When LiRh2Be2 (P4/mbm) is calculated with r2SCAN meta-GGA, the max. NQR freq. (Be) is 0.044 MHz. We ran r2SCAN meta-GGA on MgZr(SO4)3 (R3c) (remark: has imaginary modes; without LO-TO splitting) and found that its highest phonon wavenumber at q = 0 (without LO–TO splitting) is 1378 cm-1. We ran r²SCAN with HSE06 band edges on Mo on As's site in AuAsO4 (C2/c) and found that its no-phonon line energy for hole trapping by the defect in charge state 0 is 2.08 eV, its structural relaxation energy after a defect of charge 0 captures a hole is 0.28 eV, its average phonon energy for hole capture in charge state 0 is 80 meV, its S (Huang–Rhys, lower bound) for h⁺ capture at q = 0 is 3.5, its ΔE_b (classical, nonradiative hole capture, q = 0) is 2.84 eV and its E_em (radiative h⁺ capture, initial charge 0) is 1.80 eV. When Tl3Np2TiS6 (C2/m) is calculated with r2SCAN meta-GGA, the saturation magnetization is 0.34 T. When BaMn2Bi2 (I4/mmm) is calculated with HSE06 hybrid DFT, the electronic contribution to the dielectric constant is 13.1, the refractive index is 3.61, the birefringence is 0.207, the R (below E_g) is 0.321 and the electronic polarisability is 28.0 Å³ per formula unit. We ran r²SCAN+rVV10 on PbSe (Pm-3m) and found that its reflectivity at 450 nm is 52 %, its reflectivity at 550 nm is 50 %, its reflectivity at 633 nm is 44 % and its reflectivity at 650 nm is 44 %. When Sn5Te6 (R-3m) is calculated with r²SCAN+rVV10, the centre of gravity of the occupied Te 5p states with respect to the Fermi energy is -2.79 eV. We ran r²SCAN+rVV10 on Cs13Nb2In6As10 (P-1) and found that its shear modulus G is 9 GPa and its E is 23 GPa.